Calculated properties

Formula, Space group, Theory, Result
zinc-blende indium phosphide, -, PET-OMat-S+D3(BJ) (machine-learned potential), volume of the conventional unit cell (8 atoms) 204.5 Å³
barium carbide Ba2C3, "C2/m, #12", DFT (r2SCAN), volume of the conventional unit cell (Z = 2) 235.0 Å³
mercury zinc telluride HgZnTe2, "P-4m2, #115", PET-OMat-S (machine-learned potential), volume of the conventional unit cell 132.2 Å³; number of formula units Z 1
CaMnB2O6, C2/c, DFT (r2SCAN), volume of the conventional unit cell (40 atoms) 346.0 Å³
NbNi3 intermetallic, "Fmmm, #69", DFT (r2SCAN), volume of the conventional unit cell 192.8 Å³; number of formula units Z 4
C4Ge3Si, "Cm, #8", PET-MAD-S 1.6+D3(BJ) (machine-learned potential), volume of the conventional unit cell (32 atoms) 365.1 Å³; volume per atom 11.41 Å³
scandium hafnium antimonide ScHfSb, "P4/nmm, #129", hybrid DFT (HSE06), volume of the conventional unit cell (Z = 2) 137.0 Å³
Ca5YPt6 intermetallic, "Cmmm, #65", DFT (r2SCAN), volume of the conventional unit cell 501.8 Å³; number of formula units Z 2